Simulation summary

tetragonal Hf4Ni3P8 (hafnium nickel phosphide) (space group P-4m2, No. 115); r²SCAN; interband contribution to ε2 at 3 eV 16; interband contribution to ε2 at 5 eV 9.8
trigonal PuICl (space group P3m1, No. 156); r²SCAN+rVV10; interband contribution to ε2 at 0.5 eV 25; interband contribution to ε2 at 0.75 eV 6.9; interband contribution to ε2 at 1 eV 2.8; interband contribution to ε2 at 1.25 eV 2.6; interband contribution to ε2 at 1.5 eV 2.3; interband contribution to ε2 at 2 eV 1.6
tetragonal Sc2MnInC (scandium manganese indium carbide) (space group P4/mmm, No. 123); r²SCAN; interband contribution to ε2 at 0.5 eV 9.6; interband contribution to ε2 at 0.75 eV 27; interband contribution to ε2 at 1 eV 19; interband contribution to ε2 at 1.25 eV 14; interband contribution to ε2 at 1.5 eV 14; interband contribution to ε2 at 2 eV 18
orthorhombic AgGaSn intermetallic (space group Imm2, No. 44); r²SCAN; interband contribution to ε2 at 0.5 eV 95; interband contribution to ε2 at 0.75 eV 54; interband contribution to ε2 at 1 eV 43; interband contribution to ε2 at 1.25 eV 53; interband contribution to ε2 at 1.5 eV 38; interband contribution to ε2 at 2 eV 26
cubic Hf6Cu7Zn16 intermetallic (space group Fm-3m, No. 225); r²SCAN; interband contribution to ε2 at 3 eV 10; interband contribution to ε2 at 5 eV 9.7
hexagonal TiS (titanium sulfide) (space group P6_3/mmc, No. 194); r²SCAN; interband contribution to ε2 at 3 eV 9.4; interband contribution to ε2 at 5 eV 5.2
hexagonal Sc3RuRh2Al3 intermetallic (space group P-62m, No. 189); r²SCAN; interband contribution to ε2 at 0.5 eV 70; interband contribution to ε2 at 0.75 eV 52; interband contribution to ε2 at 1 eV 31; interband contribution to ε2 at 1.25 eV 23; interband contribution to ε2 at 1.5 eV 16; interband contribution to ε2 at 2 eV 13
Hf4InC2P (space group P-6m2); r²SCAN; interband contribution to ε2 at 3 eV 13; interband contribution to ε2 at 5 eV 9.6
tetragonal Y4ZrAs5 (yttrium zirconium arsenide) (space group I4/m, No. 87); r²SCAN; interband contribution to ε2 at 0.5 eV 7.1; interband contribution to ε2 at 0.75 eV 3.4; interband contribution to ε2 at 1 eV 4.3; interband contribution to ε2 at 1.25 eV 6.4; interband contribution to ε2 at 1.5 eV 6.9; interband contribution to ε2 at 2 eV 10
tetragonal Ba2SrPt2 intermetallic (space group P4/mbm, No. 127); r²SCAN; interband contribution to ε2 at 0.5 eV 29; interband contribution to ε2 at 0.75 eV 22; interband contribution to ε2 at 1 eV 20; interband contribution to ε2 at 1.25 eV 14; interband contribution to ε2 at 1.5 eV 13; interband contribution to ε2 at 2 eV 9.0
trigonal Ca4Ag3Au2 intermetallic (space group P-3m1, No. 164); r²SCAN; interband contribution to ε2 at 3 eV 3.9; interband contribution to ε2 at 5 eV 4.0
tetragonal Ca2RhIr3Ga4 intermetallic (space group P-4m2, No. 115); r²SCAN; interband contribution to ε2 at 0.5 eV 66; interband contribution to ε2 at 0.75 eV 49; interband contribution to ε2 at 1 eV 33; interband contribution to ε2 at 1.25 eV 26; interband contribution to ε2 at 1.5 eV 28; interband contribution to ε2 at 2 eV 23
orthorhombic LaAgGaAl2 intermetallic (space group Imm2, No. 44); r²SCAN; interband contribution to ε2 at 0.5 eV 32; interband contribution to ε2 at 0.75 eV 25; interband contribution to ε2 at 1 eV 27; interband contribution to ε2 at 1.25 eV 28; interband contribution to ε2 at 1.5 eV 28; interband contribution to ε2 at 2 eV 23
tetragonal Pt6Cu2Al intermetallic (space group P4_2/mnm, No. 136); r²SCAN; interband contribution to ε2 at 3 eV 12; interband contribution to ε2 at 5 eV 5.5
rhombohedral InSn4Te5 (indium tin telluride) (space group R-3m, No. 166); r²SCAN+rVV10; interband contribution to ε2 at 3 eV 17; interband contribution to ε2 at 5 eV 2.6
tetragonal MgAg2Sn intermetallic (space group P4/mmm, No. 123); r²SCAN; interband contribution to ε2 at 3 eV 12; interband contribution to ε2 at 5 eV 2.4